Calculated properties

Formula, Space group, Method, Remark, Result
Cu3Au-type HfIr3, -, PET-OMAD-S (machine-learned potential), -, volume of the conventional unit cell (4 atoms) 60.31 Å³; volume per atom 15.08 Å³
Si2Ge3, R-3m, PBEsol, -, cell volume V (hexagonal axes) 648.3 Å³; number of atoms in the cell 30
CoNiCu2, I-4m2, PBEsol, -, unit cell volume 86.71 Å³; number of atoms in the cell 8
RbYSi2O6, C2/c, r2SCAN, -, unit cell volume (Z = 4) 542.8 Å³
barium technetium oxide BaTcO4, I4_1/a, r2SCAN, -, unit cell volume (24 atoms) 402.7 Å³
Ni3Ag5Au4In4, P-43m, PBEsol, -, cell volume V (Z = 1) 263.1 Å³; volume per atom 16.44 Å³
Cs2HfCl4Br2, C2/m, LDA, -, conventional cell volume 518.3 Å³; number of atoms in the cell 18
cubic CsCaBr3, -, r2SCAN+rVV10, -, volume of the unit cell (5 atoms) 181.1 Å³; volume per atom 36.21 Å³
lithium yttrium niobium oxide Li4YNbO6, C2, PBEsol, -, cell volume V 242.0 Å³; number of atoms in the cell 24
Co4SiSb2, P63/mmc, r2SCAN, -, conventional cell volume (14 atoms) 202.2 Å³
holmium zinc antimonide Ho2ZnSb4, P-4m2, r2SCAN+rVV10, -, volume of the conventional unit cell 179.2 Å³; number of formula units Z 1; volume per atom 25.60 Å³
K2CoF2Br2, C2/m, BEEF-vdW, -, cell volume (Z = 2) 340.9 Å³
yttrium ruthenium rhodium silicide YRuRhSi2, I-4m2, r2SCAN, -, unit-cell volume (Z = 2) 163.9 Å³
CaLi2SiSTe3, Cm, mBEEF, doubtful: it relaxed to a cell whose proportions differ from the given one's by over 8%, volume of the unit cell (16 atoms) 437.5 Å³
Co2PtNi2Al5 intermetallic, P4mm, mBEEF, -, volume of the conventional unit cell (10 atoms) 119.0 Å³; volume per atom 11.90 Å³
U8NbMo2Tc intermetallic, Pmmm, r2SCAN+rVV10, -, unit cell volume (12 atoms) 214.6 Å³
ordered HfI0.5Cl2.5, Amm2, r2SCAN, -, unit cell volume 502.4 Å³; number of atoms in the cell 16; volume per atom 31.40 Å³
ZnSnP2, P-3m1, r2SCAN+rVV10, -, volume of the unit cell 535.0 Å³; number of atoms in the cell 24
BaBe2As2, P-3m1, r2SCAN, -, volume of the unit cell (Z = 1) 103.6 Å³
cesium lutetium oxide CsLuO2, R-3m, HSE06, -, "unit cell volume (hexagonal axes, Z = 3) 212.9 Å³"
UHg2 intermetallic, P6/mmm, PBEsol, -, unit-cell volume 65.60 Å³; number of atoms in the cell 3
PtZnAg2 intermetallic, P4mm, PBEsol, -, unit cell volume (4 atoms) 61.38 Å³
Ca2CuO2Cl2, I4/mmm, SevenNet-0 (machine-learned potential), -, unit cell volume (Z = 2) 232.9 Å³; volume per atom 16.63 Å³
LaCoIn5 intermetallic, P4/mmm, r2SCAN, -, unit cell volume (Z = 1) 164.9 Å³
zirconium tantalum niobium boride ZrTa2NbB4, Pmm2, r2SCAN, -, volume of the conventional unit cell (8 atoms) 94.48 Å³
Na2CuPS4, I-4, HSEsol, -, unit cell volume 327.6 Å³; number of atoms in the cell 16; volume per atom 20.48 Å³
Al5P2AsSb2, Cm, HSE06, -, conventional cell volume 965.1 Å³; number of formula units Z 4
LaTiIr2Ga, I-4m2, PBEsol, -, conventional cell volume (Z = 2) 188.4 Å³; volume per atom 18.84 Å³
PdBi2 intermetallic, I4/mcm, r2SCAN, -, unit cell volume 294.2 Å³; number of atoms in the cell 12
Ge2(SH)2S3, P-1, r2SCAN+rVV10, -, volume of the unit cell 754.2 Å³; number of formula units Z 4
CdZn4Se4S, Imm2, r2SCAN, -, unit-cell volume (20 atoms) 463.6 Å³
Li3Mg2Cu2Al, I-4m2, r2SCAN, -, unit cell volume 255.8 Å³; number of formula units Z 2